First-principles data

- hexagonal In2Pt4LaCa in P-6m2, #187: r2SCAN meta-GGA imaginary dielectric function ε2 (interband only) at 3 eV 9.5, imaginary dielectric function ε2 (interband only) at 5 eV 6.7
- orthorhombic Zn2Co4Fe in Cmmm, #65: r2SCAN meta-GGA imaginary dielectric function ε2 (interband only) at 3 eV 14, imaginary dielectric function ε2 (interband only) at 5 eV 5.4
- orthorhombic Zn3PtSr2 in Fmmm, #69: r2SCAN meta-GGA imaginary dielectric function ε2 (interband only) at 0.5 eV 87, imaginary dielectric function ε2 (interband only) at 0.75 eV 33, imaginary dielectric function ε2 (interband only) at 1 eV 15, imaginary dielectric function ε2 (interband only) at 1.25 eV 13, imaginary dielectric function ε2 (interband only) at 1.5 eV 17, imaginary dielectric function ε2 (interband only) at 2 eV 8.6
- rhombohedral AuRh4Ti3 in R-3m, #166: r2SCAN meta-GGA imaginary dielectric function ε2 (interband only) at 0.5 eV 59, imaginary dielectric function ε2 (interband only) at 0.75 eV 43, imaginary dielectric function ε2 (interband only) at 1 eV 32, imaginary dielectric function ε2 (interband only) at 1.25 eV 28, imaginary dielectric function ε2 (interband only) at 1.5 eV 28, imaginary dielectric function ε2 (interband only) at 2 eV 21
- tetragonal ordered SrGa3.5Al0.5 in P-4m2, #115: r2SCAN meta-GGA imaginary dielectric function ε2 (interband only) at 3 eV 21, imaginary dielectric function ε2 (interband only) at 5 eV 5.1
- monoclinic InCa3P in C2/m, #12: r²SCAN+rVV10 imaginary dielectric function ε2 (interband only) at 0.5 eV 7.4, imaginary dielectric function ε2 (interband only) at 0.75 eV 10, imaginary dielectric function ε2 (interband only) at 1 eV 8.0, imaginary dielectric function ε2 (interband only) at 1.25 eV 9.7, imaginary dielectric function ε2 (interband only) at 1.5 eV 12, imaginary dielectric function ε2 (interband only) at 2 eV 14
- orthorhombic Au5Mg6Ge in Cmmm, #65: r2SCAN meta-GGA imaginary dielectric function ε2 (interband only) at 0.5 eV 138, imaginary dielectric function ε2 (interband only) at 0.75 eV 83, imaginary dielectric function ε2 (interband only) at 1 eV 52, imaginary dielectric function ε2 (interband only) at 1.25 eV 40, imaginary dielectric function ε2 (interband only) at 1.5 eV 27, imaginary dielectric function ε2 (interband only) at 2 eV 12
- cubic AlMnCrW in F-43m, #216: r2SCAN meta-GGA imaginary dielectric function ε2 (interband only) at 0.5 eV 18, imaginary dielectric function ε2 (interband only) at 0.75 eV 18, imaginary dielectric function ε2 (interband only) at 1 eV 11, imaginary dielectric function ε2 (interband only) at 1.25 eV 11, imaginary dielectric function ε2 (interband only) at 1.5 eV 17, imaginary dielectric function ε2 (interband only) at 2 eV 24